formula; symmetry; functional; result
CaInI4; No. 12; r²SCAN+rVV10; DOS at E_F with SOC 0.55 per eV per atom
Sr2YbIrO6; No. 14; DFT-r2SCAN; DOS at E_F with SOC 0.23 per eV per atom
Sc3As2Te; No. 194; DFT-r2SCAN; DOS at E_F with SOC 0.30 per eV per atom
Mo2Pd6Pt; No. 12; DFT-r2SCAN; DOS at E_F with SOC 0.87 per eV per atom
Pd3Pt7Cu2; No. 10; DFT-r2SCAN; DOS at E_F with SOC 1.29 per eV per atom
Sr3Ag3Au; C2/m; DFT-r2SCAN; DOS at E_F with SOC 0.53 per eV per atom
AuTe2Cl; No. 63; r²SCAN+rVV10; DOS at E_F with SOC 0.07 per eV per atom
Pd12Pt3Au; No. 123; DFT-r2SCAN; DOS at E_F with SOC 1.44 per eV per atom
Hf4FeCuP2; Pm; DFT-r2SCAN; "DOS at E_F with SOC 0.49 per eV per atom; E_coh with spin-orbit coupling 5.74 eV atom⁻¹"
La4Pt9Al24; No. 2; DFT-r2SCAN; "DOS at E_F with SOC 0.19 per eV per atom; E_coh with spin-orbit coupling 4.96 eV atom⁻¹"
MoNiIr; No. 44; DFT-r2SCAN; DOS at E_F with SOC 0.76 per eV per atom
La4Cu3Sb8; No. 121; r²SCAN+rVV10; DOS at E_F with SOC 0.33 per eV per atom
Ti4MoAu3; P4/mmm; DFT-r2SCAN; DOS at E_F with SOC 0.84 per eV per atom
Zr5ZnSn3; No. 193; DFT-r2SCAN; DOS at E_F with SOC 0.67 per eV per atom
CaMgAu2Ga; I-4m2; DFT-r2SCAN; DOS at E_F with SOC 0.47 per eV per atom
TiTaPdCu; No. 99; DFT-r2SCAN; DOS at E_F with SOC 0.53 per eV per atom
TmOsB4; No. 55; DFT-r2SCAN; DOS at E_F with SOC 0.14 per eV per atom
Y2Pt2Al; No. 15; DFT-r2SCAN; "DOS at E_F with SOC 0.69 per eV per atom; E_coh with spin-orbit coupling 5.63 eV atom⁻¹"
Na2PdPtIn4; No. 38; DFT-r2SCAN; DOS at E_F with SOC 0.37 per eV per atom
IrCu4Zn; Cmmm; DFT-r2SCAN; "DOS at E_F with SOC 0.38 per eV per atom; E_coh with spin-orbit coupling 3.94 eV atom⁻¹"
TlCuSnTe3; No. 11; r²SCAN+rVV10; DOS at E_F with SOC 0.40 per eV per atom
Ba4N12Te; No. 148; DFT-r2SCAN; DOS at E_F with SOC 0.42 per eV per atom
SrTaO3; No. 62; DFT-r2SCAN; DOS at E_F with SOC 0.24 per eV per atom
Ta3NbGe2C2; No. 156; DFT-r2SCAN; DOS at E_F with SOC 0.29 per eV per atom
YIr4Ga6; No. 187; DFT-r2SCAN; DOS at E_F with SOC 0.42 per eV per atom
Mg2Au3In; No. 123; DFT-r2SCAN; DOS at E_F with SOC 0.27 per eV per atom
Ce2Si2IBr; No. 156; r²SCAN+rVV10; DOS at E_F with SOC 0.43 per eV per atom
Li2RaZn2Ge2; No. 166; DFT-r2SCAN; DOS at E_F with SOC 0.24 per eV per atom
V7W6; R-3m; DFT-r2SCAN; "DOS at E_F with SOC 0.68 per eV per atom; E_coh with spin-orbit coupling 5.97 eV atom⁻¹"
La2Ni2SbAs; No. 187; DFT-r2SCAN; DOS at E_F with SOC 0.38 per eV per atom
WPd2Pt3; No. 65; DFT-r2SCAN; DOS at E_F with SOC 0.62 per eV per atom
Fr3Co2Br8; No. 166; r²SCAN+U+rVV10; DOS at E_F with SOC 0.60 per eV per atom